DFT results

formula & space group & functional & plasmonic quality −ε1/ε2 at 633 nm & sunlight absorbed by an opaque piece [%] & daylight through a 10 nm film [%] & mean interband ε2 from 800 to 2500 nm \\
\hline
Mg3 Ni20 P6 & Fm$\bar{3}$m & DFT-r2SCAN & 0.35 & 42 & 31 & 46 \\